Al3CO2 in P3
functional: r2SCAN+rVV10
volume of the unit cell (72 atoms): 748.8 Å³

LiV3O6 in C2
functional: r2SCAN
volume of the unit cell: 381.6 Å³
number of atoms in the cell: 40

Ag2CdGeSeSTe2 in Cm
functional: MACE-MPA-0 (machine-learned potential)
volume of the unit cell: 468.1 Å³
number of formula units Z: 2

tricalcium divanadate in C2
functional: PBEsol
volume of the unit cell: 326.5 Å³
number of atoms in the cell: 26

SiGe in Amm2
functional: LDA
volume of the unit cell (16 atoms): 329.5 Å³

CaLu2Te4 in P2/m
functional: r2SCAN+rVV10
volume of the unit cell: 230.4 Å³
number of atoms in the cell: 7
volume per atom: 32.91 Å³

KCaNb2O6 in Cmmm
functional: r2SCAN
volume of the unit cell: 253.4 Å³
number of formula units Z: 2

Mg5CdO6 in Amm2
functional: r2SCAN
volume of the unit cell (Z = 2): 283.1 Å³
volume per atom: 11.79 Å³